Within PBEsol+DMFT, MnPbAl2 [I4/mmm] (on the lattice of MnGaAl2) is found to have an electronic specific heat coefficient of 54.12 mJ/(mol K²).
Within PBEsol+DMFT, ScTiCoZn [P4mm] is found to have an electronic specific heat coefficient of 12.736 mJ/(mol K²).
Within PBEsol+DMFT, MoVP<sub>2</sub> [P-3m1] is found to have an electronic specific heat coefficient of 5.740 mJ/(mol K²).
D022 Pt<sub>3</sub>V (+1.5% biaxial strain in the (100) plane) was studied in PBEsol+DMFT, where its electronic specific heat coefficient equals 17.472 mJ/(mol K²).
Mo<sub>4</sub>W<sub>3</sub> [Fmm2] (-0.8% uniaxial strain along [001]) was studied in PBEsol+DMFT, where its electronic specific heat coefficient equals 9.611 mJ/(mol K²).
Zr2FeN [P63/mmc] was studied in PBEsol+DMFT, where its electronic specific heat coefficient equals 10.248 mJ/(mol K²).
V<sub>2</sub>B [I4/mcm] was studied in PBEsol+DMFT, where its electronic specific heat coefficient equals 5.358 mJ/(mol K²).
Within PBEsol+DMFT, C14 Cr<sub>2</sub>Ti (-3% biaxial strain in the (0001) plane) is found to have an electronic specific heat coefficient of 6.474 mJ/(mol K²).